DFT results

Task: estimate the PBEsol+DMFT result for Mg5TiAl2 (space group C222).
Answer: γel 20.624 mJ/(mol K²)

Task: estimate the a learned potential, harmonic, on a structure that the potential relaxed and DFT didn't result for Y4Cr2NbSbO14 (space group C2/m) (element: Y).
Answer: upper edge divided by lower edge of the lowest-frequency gap in the phonon spectrum computed with a machine-learning force field (1 without a gap) 1.02, zero-point vibrational energy (ZPVE) from a machine-learning interatomic potential 68.8 meV per atom, harmonic lattice entropy at 298 K from ML force field phonons 405 J/(mol K), average vibrational frequency of Y from a machine-learning potential 172 cm^-1 and 1D u_rms (Y, 298 K, ML potential) 0.077 angstrom

Task: estimate the r2SCAN result for Ca2Pt3As (space group R-3m).
Answer: distance to the convex hull 116 meV per atom, cohesion energy 4.99 eV atom⁻¹, DOS at EF 0.36 per eV per atom, γ_bare 5.10 mJ/(mol K²), mass density 11.02 g/cc and DFT+SOC formation energy -0.945 eV atom⁻¹

Q: What does PBEsol+DMFT give for the (11-20) surface of TiVN (space group P3m1) (4.3 Å film)?
A: The γel is 7.086 mJ/(mol K²).

Q: What does r2SCAN give for PtAl with Ga substituted for 2 of the 12 Al atoms?
A: The relative formation volume is -8.23 %, the energy of formation ΔEf is -1.04 eV/atom and the energy relative to competing phases is 0.00016 eV/atom.

Q: What does PBEsol+DMFT give for gamma-MoNi3 (biaxial ε∥ = -2.4%, (010) plane)?
A: The γel is 12.364 mJ/(mol K²).

Task: estimate the PBEsol+DMFT result for LaCuO3 (space group R-3c) (under uniaxial strain of -2% in the [0001] direction).
Answer: γel 3.685 mJ/(mol K²)

Task: estimate the r2SCAN result for Hf5Ge3 (space group P63/mcm).
Answer: constant-volume heat capacity (Cv, 50 K) 66.4 J/(mol K), constant-volume heat capacity (Cv, 100 K) 137.6 J/(mol K), constant-volume heat capacity (Cv, 200 K) 180.0 J/(mol K), constant-volume heat capacity (Cv, 298 K) 190.4 J/(mol K), constant-volume heat capacity (Cv, 600 K) 196.8 J/(mol K) and constant-volume heat capacity (Cv, 1000 K) 198.4 J/(mol K)